* AlAs in Cmc21: GFN1-xTB (tight binding) unit cell volume 173.5 Å³, number of atoms in the cell 8
* InTaS2 in P-6m2: r2SCAN+rVV10 cell volume V (4 atoms) 79.68 Å³
* WO3 in P6322: PET-MAD-S 1.6+D3(BJ) (machine-learned potential) cell volume V 93.22 Å³, number of atoms in the cell 8, volume per atom 11.65 Å³
* triclinic NbWO<sub>5</sub> in No. 2: HSEsol unit-cell volume (14 atoms) 163.1 Å³
* hexagonal Mg<sub>4</sub>Pd<sub>2</sub>GaAl in No. 187: r²SCAN unit cell volume 143.8 Å³, number of atoms in the cell 8
* cubic ordered ZnTe<sub>0.75</sub>S<sub>0.25</sub> in No. 215: PET-OMAD-S (machine-learned potential) unit cell volume 205.1 Å³, number of atoms in the cell 8
* B2 BePd in Pm-3m: PBE unit cell volume 22.64 Å³, number of formula units Z 1, volume per atom 11.32 Å³
* tetragonal TlCu<sub>6</sub>S<sub>4</sub> in No. 139: r²SCAN volume of the conventional unit cell 366.7 Å³, number of atoms in the cell 22
* rhombohedral Na<sub>3</sub>VSSe<sub>3</sub> in No. 160: HSE06 conventional cell volume (hexagonal axes, 24 atoms) 1035 Å³, volume per atom 43.14 Å³
* Al3AuO6 in P-1: PBEsol conventional cell volume 100.8 Å³, number of formula units Z 1
* monoclinic GaBr<sub>2</sub>I in No. 12: PET-OMat-S+D3(BJ) (machine-learned potential) unit-cell volume (Z = 4) 598.5 Å³
* orthorhombic antimony(III) selenide: PET-MAD (a learned potential that was trained on r2SCAN), at its own relaxed structure and not DFT's unit-cell volume 591.6 Å³, number of formula units Z 4
* cubic InN (indium mononitride) in No. 216: HSE06 unit cell volume (8 atoms) 123.8 Å³, volume per atom 15.47 Å³
* Ruddlesden–Popper K<sub>3</sub>Cd<sub>2</sub>F<sub>7</sub>: r²SCAN unit cell volume 420.7 Å³, number of formula units Z 2
* hexagonal Co<sub>3</sub>Rh<sub>3</sub>Ga<sub>2</sub>B in No. 189: r²SCAN volume of the conventional unit cell (Z = 1) 108.6 Å³
* tetragonal Ti<sub>3</sub>Nb<sub>2</sub>Cu in No. 123: r²SCAN unit cell volume 98.03 Å³, number of atoms in the cell 6
* In2Ga2NAs3 in Cm: GFN1-xTB (tight binding) volume of the unit cell 348.1 Å³, number of atoms in the cell 16, volume per atom 21.76 Å³
* SrAg2GeS4 in I222: r²SCAN volume of the unit cell (16 atoms) 362.0 Å³
* tetragonal TlLaSe<sub>2</sub> in No. 141: HSEsol cell volume V (16 atoms) 480.6 Å³, volume per atom 30.04 Å³
* cubic Cs<sub>2</sub>ThCl<sub>6</sub> in No. 225: HSEsol unit cell volume 1241 Å³, number of atoms in the cell 36
* MoNbTaSi6 in #3: PBEsol volume of the unit cell (Z = 1) 125.8 Å³
* orthorhombic Na<sub>3</sub>AuGe<sub>4</sub> in No. 59: r²SCAN volume of the conventional unit cell 377.6 Å³, number of formula units Z 2
* ilmenite-type zinc metagermanate in No. 148: HSE06 unit cell volume (hexagonal axes) 297.5 Å³, number of atoms in the cell 30
* hexagonal SrI<sub>2</sub> (strontium diiodide) in No. 189: r²SCAN unit-cell volume 347.4 Å³, number of atoms in the cell 9